Q: What does r²SCAN+rVV10 give for monoclinic Pa$_2$YNa$_3$Se$_6$ (C2/m)?
A: The net magnetic moment μ is 0.00 μB/atom.

Q: What does DFT-r2SCAN give for orthorhombic Rh$_5$CoW$_2$ (Amm2) (remark: metallic, and in good metals electrons carry most of the heat)?
A: The B/G is 2.07, the longitudinal sound velocity is 5.84 km s⁻¹, the sound velocity v$_T$ (shear mode) is 3.17 km s⁻¹, the mean sound speed is 3.53 km s⁻¹, the θ$_D$ is 439 K and the minimal lattice thermal conductivity (k$_{min}$) is 1.2 W m-1 K-1.

Task: estimate the DFT-r2SCAN result for Ca12MgAg6 (Im-3).
Answer: principal EFG component V$_{zz}$ at the Ca site 1.16 ×10²¹ V/m², EFG asymmetry (Ca) 0.45, size of the Ca NMR quadrupolar coupling C$_Q$ 1.14 MHz, highest zero-field quadrupole resonance frequency of the Ca nuclei 0.240 MHz, principal EFG component V$_{zz}$ at the Mg site 0.00 ×10²¹ V/m² and principal EFG component V$_{zz}$ at the Ag site 7.25 ×10²¹ V/m²

Task: estimate the DFT-r2SCAN result for anti-ThCr2Si2-type BiDy$_2$O$_2$.
Answer: ε$_1$ at 633 nm 0.24 and optical dielectric constant (imaginary part, 633 nm) 0.46